| Crystal | Space group | Method | Remark | Bulk/shear modulus ratio | P-wave velocity V$_P$ [km/s] | Sound velocity v$_T$ (shear mode) [km/s] | Average sound velocity [km/s] | θ$_D$ [K] | Theoretical minimum κ$_L$ [W/(m K)] |
|---|---|---|---|---|---|---|---|---|---|
| orthorhombic VP$_2$O$_7$ | Fdd2 | r²SCAN+U | - | 1.24 | 5.96 | 3.71 | 4.09 | 520 | 1.4 |
| orthorhombic TaV$_6$W$_5$ | Immm | r2SCAN meta-GGA | metallic, and in good metals electrons carry most of the heat | 4.79 | 4.86 | 1.97 | 2.23 | 271 | 0.82 |